Computed values

[PBEsol] Ni2CuSn (I4/mmm): lowest optical phonon at the zone centre (negative if imaginary) = 149.4 cm⁻¹